Computed values

compound & space group & case & expt. & functional & remark & result \\
\hline
CoF3O2Sn2 & P21/c & - & - & r2SCAN+U+rVV10 & - & ρ 5.34 g/cm3; E_compound − E_competing phases 48 meV atom⁻¹ \\
F7FeRe & C2221 & - & - & r2SCAN+U+rVV10 & - & ρ 5.56 g/cm3; E_compound − E_competing phases 35 meV atom⁻¹; N(E_F) 0.32 per eV per atom \\
spinel magnesium gallate & Fd-3m & - & density 5.298 g/cm³ (spinel, X-ray density) & r2SCAN meta-GGA & - & ρ 5.22 g/cm3; E_compound − E_competing phases 20 meV atom⁻¹; cohesive energy E_c 5.05 eV atom⁻¹ \\
ordered Sc0.5Al0.25Ga0.25N & Pm & 2 + 2 superlattice & - & DFT (PBEsol) & - & ρ 4.080 g/cm3; avg. NN distance r_NN 1.953 Å; unit cell dimension a 5.940 Å; unit cell dimension b 3.341 Å; c 9.953 Å; ∠(a, c) of the conventional cell 90.02 degrees \\
O2P2Sr5 & Ima2 & - & - & r2SCAN+rVV10 & - & ρ 3.82 g/cm3; E_compound − E_competing phases 47 meV atom⁻¹; cohesive energy E_c 4.54 eV atom⁻¹ \\
nickel-iron-silicon-boron glass (36 at.% Ni, 33 at.% Fe, 17 at.% Si and 14 at.% B) & - & - & - & r2SCAN meta-GGA & a learned potential made the glass & mass density 7.24 g/cm3 \\
BaPd5Sb2 & Immm & - & - & r2SCAN meta-GGA & - & ρ 9.06 g/cm3 \\
GeN6Ti2W & Pc & - & - & r2SCAN meta-GGA & - & ρ 5.90 g/cm3; cohesive energy E_c 5.95 eV atom⁻¹; N(E_F) 0.13 per eV per atom \\